Computed values

1. HfAuZn (P6̄2m): r2SCAN meta-GGA 5d-projected local density of states at the Fermi level per eV per hafnium atom 0.48, 5d-projected local density of states at the Fermi level per eV per gold atom 0.054, 3d-projected local density of states at the Fermi level per eV per zinc atom 0.005
2. BaSrSbF (P4/nmm): r²SCANh computed minimum vertical band gap 1.739 eV
3. CaRhGeSi₂ (I4mm): PET-OMat-S (machine-learned potential) bulk modulus B0 93 GPa
4. cubic CsSrCl₃: HSE06 hybrid DFT computed minimum direct energy gap 6.60 eV
5. Li2RaMg(PO4)2 (P-3): r²SCAN + spin-orbit coupling r2SCAN+SOC band gap 6.06 eV
6. MnTcO₄Cl (C2/m): r²SCAN+U magnetic moment 0.00 μ_B/atom
7. Cmcm CaAg(111) on P63/mmc K3Sb(10-11): r²SCAN+rVV10 with HSE06 band edges (remark: this method failed a lab check: a barrier's change between two metals on one substrate) n-type Schottky barrier height -0.210 eV, p-type Schottky barrier height 1.08 eV
8. Ti₃AlN(110)/ZnSe(110): r²SCAN+rVV10 (remark: this method failed a lab check: work of separation) work of separation W_sep 2.65 J/m²
9. Co₅Ga (Cmmm): r2SCAN meta-GGA enthalpy of formation -0.04 eV atom⁻¹
10. RbNaTiBr₆ (P312): r²SCAN+rVV10 shifted to the HSE06 gap refractive index at 589 nm (E ⊥ c) 2.04, refractive index at 589 nm for light polarized along c 2.03
11. Ge₂H₁₂B₂N₂ (P2₁/c), at 2 GPa: DFT-LDA harmonic mean of the directional hole effective masses 1.360 m_0
12. Cu₂IrAl₃ (P4/mmm): r2SCAN meta-GGA density ρ 8.461 g cm⁻³, mean nearest-neighbour distance 2.567 Å, cell length a 3.002 Å, c-axis length 8.718 Å, avg. NN distance at the Ir site (14 neighbors) 2.757 Å
13. K₂Na₂TeS (P4mm): r²SCAN+rVV10 ΔE_hull 36 meV/atom, E_coh 2.84 eV atom⁻¹, density ρ 2.64 g cm⁻³, ΔEf with SOC -1.219 eV atom⁻¹
14. LaTiFe₂Ge₂ (P3̄m1): BLYP computed band gap 0.00 eV
15. Cu2FeAsO6 (P1): r²SCAN+U EFG Vzz (Fe) -2.52 ×10²¹ V/m², EFG asymmetry (Fe) 0.74, EFG Vzz (As) 1.48 ×10²¹ V/m², EFG asymmetry (As) 0.75, magnitude of CQ(As) 11.1 MHz, highest nuclear quadrupole resonance frequency of arsenic 6.04 MHz
16. h-BN (P6₃/mmc), defect pair of a B antisite on the N site and Mg incorporated on the B sublattice: HSE06 hybrid DFT metastable trap level Et − Ev (-/2-) 5.23 eV, metastable trap depth Ec − Et (-/2-) 0.32 eV